Calculated properties

With r2SCAN, we obtain for Sc8P3Te4S in R-3m, rhombohedral a 3d-projected local density of states at the Fermi level per eV per scandium atom of 0.73, a 3p-projected local density of states at the Fermi level per eV per phosphorus atom of 0.046, a 5s-projected local density of states at the Fermi level per eV per tellurium atom of 0.005, a 5p-projected local density of states at the Fermi level per eV per tellurium atom of 0.078 and a 3p-projected local density of states at the Fermi level per eV per sulfur atom of 0.039.

Calculations on SrMgPtZn2 in Imm2 with r2SCAN yield a 4d-projected local density of states at the Fermi level per eV per strontium atom of 0.55, a 5d-projected local density of states at the Fermi level per eV per platinum atom of 0.15 and a 3d-projected local density of states at the Fermi level per eV per zinc atom of 0.007.

Calculations on MgAgGa4 in P2/m, monoclinic with r2SCAN yield a 4d-projected local density of states at the Fermi level per eV per silver atom of 0.061, a 4s-projected local density of states at the Fermi level per eV per gallium atom of 0.12 and a 4p-projected local density of states at the Fermi level per eV per gallium atom of 0.29.

With r2SCAN+rVV10, we obtain for Sr6IrPt in Amm2, orthorhombic a 4d-projected local density of states at the Fermi level per eV per strontium atom of 0.53, a 5d-projected local density of states at the Fermi level per eV per iridium atom of 0.33 and a 5d-projected local density of states at the Fermi level per eV per platinum atom of 0.10.

With r2SCAN, we obtain for BaCa2Pd9 in R-3m, rhombohedral a 5d-projected local density of states at the Fermi level per eV per barium atom of 0.24, a 3d-projected local density of states at the Fermi level per eV per calcium atom of 0.098 and a 4d-projected local density of states at the Fermi level per eV per palladium atom of 0.87.

Calculations on Y3Pd2Ga3Ge in P-62m, hexagonal with r2SCAN yield a 4d-projected local density of states at the Fermi level per eV per yttrium atom of 0.38, a 4d-projected local density of states at the Fermi level per eV per palladium atom of 0.094, a 4s-projected local density of states at the Fermi level per eV per gallium atom of 0.046, a 4p-projected local density of states at the Fermi level per eV per gallium atom of 0.28, a 4s-projected local density of states at the Fermi level per eV per germanium atom of 0.050 and a 4p-projected local density of states at the Fermi level per eV per germanium atom of 0.053.

With r2SCAN, we obtain for VMoRu2 in P4/mmm a 3d-projected local density of states at the Fermi level per eV per vanadium atom of 0.55, a 4d-projected local density of states at the Fermi level per eV per molybdenum atom of 0.53 and a 4d-projected local density of states at the Fermi level per eV per ruthenium atom of 0.43.

Calculations on AgZn in Cmmm, orthorhombic with r2SCAN yield a 4d-projected local density of states at the Fermi level per eV per silver atom of 0.038 and a 3d-projected local density of states at the Fermi level per eV per zinc atom of 0.005.

Calculations on YIrZn2 in Pnma, orthorhombic with r2SCAN yield a 4d-projected local density of states at the Fermi level per eV per yttrium atom of 0.70, a 5d-projected local density of states at the Fermi level per eV per iridium atom of 0.38 and a 3d-projected local density of states at the Fermi level per eV per zinc atom of 0.014.

With r2SCAN, we obtain for Pr2Sc3Si4 in Pnma, orthorhombic a 5d-projected local density of states at the Fermi level per eV per praseodymium atom of 1.06, a 3d-projected local density of states at the Fermi level per eV per scandium atom of 1.22 and a 3p-projected local density of states at the Fermi level per eV per silicon atom of 0.20.

Calculations on Ca2Pd4AgAs3 in P-4m2 with r2SCAN yield a 3d-projected local density of states at the Fermi level per eV per calcium atom of 0.30, a 4d-projected local density of states at the Fermi level per eV per palladium atom of 0.44, a 4d-projected local density of states at the Fermi level per eV per silver atom of 0.075, a 4s-projected local density of states at the Fermi level per eV per arsenic atom of 0.059 and a 4p-projected local density of states at the Fermi level per eV per arsenic atom of 0.63.

With r2SCAN, we obtain for Y3Ru2Ga9 in Immm, orthorhombic a 4d-projected local density of states at the Fermi level per eV per yttrium atom of 0.29, a 4d-projected local density of states at the Fermi level per eV per ruthenium atom of 0.81, a 4s-projected local density of states at the Fermi level per eV per gallium atom of 0.019 and a 4p-projected local density of states at the Fermi level per eV per gallium atom of 0.17.

With r2SCAN+rVV10, we obtain for La2SnSe in Cmcm, orthorhombic a 5d-projected local density of states at the Fermi level per eV per lanthanum atom of 0.81, a 4f-projected local density of states at the Fermi level per eV per lanthanum atom of 0.16, a 5s-projected local density of states at the Fermi level per eV per tin atom of 0.007, a 5p-projected local density of states at the Fermi level per eV per tin atom of 0.23 and a 4p-projected local density of states at the Fermi level per eV per selenium atom of 0.074.

Calculations on Ti3RhGa2 in P4/mmm, tetragonal with r2SCAN yield a 3d-projected local density of states at the Fermi level per eV per titanium atom of 1.03, a 4d-projected local density of states at the Fermi level per eV per rhodium atom of 0.35, a 4s-projected local density of states at the Fermi level per eV per gallium atom of 0.027 and a 4p-projected local density of states at the Fermi level per eV per gallium atom of 0.13.

With r2SCAN, we obtain for YMnPt6 in P4/mmm, tetragonal a 4d-projected local density of states at the Fermi level per eV per yttrium atom of 0.30, a 3d-projected local density of states at the Fermi level per eV per manganese atom of 0.26 and a 5d-projected local density of states at the Fermi level per eV per platinum atom of 0.87.

With r2SCAN, we obtain for Sc3CoRu2Ga3 in P-62m, hexagonal a 3d-projected local density of states at the Fermi level per eV per scandium atom of 0.60, a 3d-projected local density of states at the Fermi level per eV per cobalt atom of 0.60, a 4d-projected local density of states at the Fermi level per eV per ruthenium atom of 0.58, a 4s-projected local density of states at the Fermi level per eV per gallium atom of 0.042 and a 4p-projected local density of states at the Fermi level per eV per gallium atom of 0.49.

Calculations on V2WFe in P4/mmm, tetragonal with r2SCAN yield a 3d-projected local density of states at the Fermi level per eV per vanadium atom of 0.68, a 5d-projected local density of states at the Fermi level per eV per tungsten atom of 0.40 and a 3d-projected local density of states at the Fermi level per eV per iron atom of 0.34.

With r2SCAN, we obtain for Ti2Pt9Ga in P4/mmm, tetragonal a 3d-projected local density of states at the Fermi level per eV per titanium atom of 0.12, a 5d-projected local density of states at the Fermi level per eV per platinum atom of 0.42, a 4s-projected local density of states at the Fermi level per eV per gallium atom of 0.013 and a 4p-projected local density of states at the Fermi level per eV per gallium atom of 0.075.

With r2SCAN, we obtain for La3Co2Ni4 in C2/m a 5d-projected local density of states at the Fermi level per eV per lanthanum atom of 0.37, a 4f-projected local density of states at the Fermi level per eV per lanthanum atom of 0.037, a 3d-projected local density of states at the Fermi level per eV per cobalt atom of 0.56 and a 3d-projected local density of states at the Fermi level per eV per nickel atom of 0.34.

With r2SCAN, we obtain for MgPtCuGa in F-43m, cubic a 5d-projected local density of states at the Fermi level per eV per platinum atom of 0.24, a 3d-projected local density of states at the Fermi level per eV per copper atom of 0.087, a 4s-projected local density of states at the Fermi level per eV per gallium atom of 0.086 and a 4p-projected local density of states at the Fermi level per eV per gallium atom of 0.45.

Calculations on CaBiNiO(PO4)2 in Pnma, orthorhombic with r2SCAN+U yield a 3d-projected local density of states at the Fermi level per eV per calcium atom of 0.008, a 6s-projected local density of states at the Fermi level per eV per bismuth atom of 0.32, a 6p-projected local density of states at the Fermi level per eV per bismuth atom of 0.072, a 3d-projected local density of states at the Fermi level per eV per nickel atom of 0.064, a 3p-projected local density of states at the Fermi level per eV per phosphorus atom of 0.007 and a 2p-projected local density of states at the Fermi level per eV per oxygen atom of 0.11.

With r2SCAN, we obtain for ScZrNS in R3m, rhombohedral a 3d-projected local density of states at the Fermi level per eV per scandium atom of 0.21, a 4d-projected local density of states at the Fermi level per eV per zirconium atom of 0.31, a 2p-projected local density of states at the Fermi level per eV per nitrogen atom of 0.031 and a 3p-projected local density of states at the Fermi level per eV per sulfur atom of 0.021.

Calculations on Ba2Ir3Sn5 in Ibam with r2SCAN yield a 5d-projected local density of states at the Fermi level per eV per barium atom of 0.42, a 5d-projected local density of states at the Fermi level per eV per iridium atom of 0.51, a 5s-projected local density of states at the Fermi level per eV per tin atom of 0.039 and a 5p-projected local density of states at the Fermi level per eV per tin atom of 0.34.

Calculations on TiVB3 in Cmcm, orthorhombic with r2SCAN yield a 3d-projected local density of states at the Fermi level per eV per titanium atom of 0.22, a 3d-projected local density of states at the Fermi level per eV per vanadium atom of 0.43 and a 2p-projected local density of states at the Fermi level per eV per boron atom of 0.031.

With r2SCAN, we obtain for Zr2IrZn6 in P-3m1, trigonal a 4d-projected local density of states at the Fermi level per eV per zirconium atom of 0.85, a 5d-projected local density of states at the Fermi level per eV per iridium atom of 0.59 and a 3d-projected local density of states at the Fermi level per eV per zinc atom of 0.012.

Calculations on Ni5CuGe3 in P6_3/mcm, hexagonal with r2SCAN yield a 3d-projected local density of states at the Fermi level per eV per nickel atom of 0.54, a 3d-projected local density of states at the Fermi level per eV per copper atom of 0.083, a 4s-projected local density of states at the Fermi level per eV per germanium atom of 0.040 and a 4p-projected local density of states at the Fermi level per eV per germanium atom of 0.25.

With r2SCAN, we obtain for La8Ru2Rh3 in C2/m, monoclinic a 5d-projected local density of states at the Fermi level per eV per lanthanum atom of 0.60, a 4f-projected local density of states at the Fermi level per eV per lanthanum atom of 0.054, a 4d-projected local density of states at the Fermi level per eV per ruthenium atom of 0.22 and a 4d-projected local density of states at the Fermi level per eV per rhodium atom of 0.096.

With r2SCAN+rVV10, we obtain for SrLa2MgN in P4/mmm, tetragonal a 4d-projected local density of states at the Fermi level per eV per strontium atom of 0.97, a 5d-projected local density of states at the Fermi level per eV per lanthanum atom of 1.55, a 4f-projected local density of states at the Fermi level per eV per lanthanum atom of 0.080 and a 2p-projected local density of states at the Fermi level per eV per nitrogen atom of 0.050.

With r2SCAN, we obtain for Sc2MgAg6 in C2/m, monoclinic a 3d-projected local density of states at the Fermi level per eV per scandium atom of 1.10 and a 4d-projected local density of states at the Fermi level per eV per silver atom of 0.041.

Calculations on YNb2Fe9 in R-3m, rhombohedral with r2SCAN yield a 4d-projected local density of states at the Fermi level per eV per yttrium atom of 0.25, a 4d-projected local density of states at the Fermi level per eV per niobium atom of 1.04 and a 3d-projected local density of states at the Fermi level per eV per iron atom of 0.40.

Calculations on CaAg4In2 in R-3m, rhombohedral with r2SCAN yield a 3d-projected local density of states at the Fermi level per eV per calcium atom of 0.40, a 4d-projected local density of states at the Fermi level per eV per silver atom of 0.049, a 5s-projected local density of states at the Fermi level per eV per indium atom of 0.052 and a 5p-projected local density of states at the Fermi level per eV per indium atom of 0.66.

With r2SCAN, we obtain for Ca3LaSi8 in P-4m2, tetragonal a 3d-projected local density of states at the Fermi level per eV per calcium atom of 0.17, a 5d-projected local density of states at the Fermi level per eV per lanthanum atom of 0.27, a 4f-projected local density of states at the Fermi level per eV per lanthanum atom of 0.14 and a 3p-projected local density of states at the Fermi level per eV per silicon atom of 0.21.